Compound & Symmetry & Theory & Result \\
\hline
orthorhombic Fe$_{3}$IrP$_{2}$ & Pmc2$_{1}$, orthorhombic & DFT-r2SCAN & nearest neighbours (Fe–P) 2.14 Å; nearest neighbours (Ir–P) 2.34 Å \\
triclinic C$_{18}$H$_{4}$F$_{4}$N$_{4}$S$_{4}$ & P-1, triclinic & r2SCAN+rVV10 & nearest neighbours (C–H) 1.08 Å; nearest neighbours (C–N) 1.30 Å; nearest neighbours (C–F) 1.34 Å; nearest neighbours (C–C) 1.35 Å; nearest neighbours (C–S) 1.74 Å \\
monoclinic Th(C$_{2}$O$_{4}$)$_{2}$·4H$_{2}$O & C2/c, monoclinic & r2SCAN+rVV10 & nearest neighbours (H–O) 0.97 Å; nearest neighbours (C–O) 1.24 Å; nearest neighbours (Th–O) 2.43 Å \\
rhombohedral ordered Zr$_{0.25}$Ti$_{0.75}$Sb & R3, rhombohedral & DFT-r2SCAN & nearest neighbours (Ti–Sb) 2.81 Å; nearest neighbours (Zr–Sb) 2.88 Å \\
monoclinic La$_{2}$Ni$_{2}$Ge & C2/c, monoclinic & DFT-r2SCAN & nearest neighbours (Ni–Ge) 2.57 Å; nearest neighbours (La–Ni) 2.84 Å \\
monoclinic Mg$_{2}$In$_{5}$ & C2/c, monoclinic & DFT-r2SCAN & nearest neighbours (Mg–In) 3.12 Å; nearest neighbours (In–In) 3.16 Å \\
rhombohedral Ba$_{3}$Mn$_{2}$O$_{8}$ & R-3m, rhombohedral & r2SCAN+U & nearest neighbours (Mn–O) 1.67 Å; nearest neighbours (Ba–O) 2.62 Å \\
monoclinic PtCu$_{3}$Zn$_{6}$ & P2$_{1}$/m, monoclinic & DFT-r2SCAN & nearest neighbours (Cu–Zn) 2.53 Å; nearest neighbours (Zn–Zn) 2.55 Å; nearest neighbours (Pt–Zn) 2.58 Å \\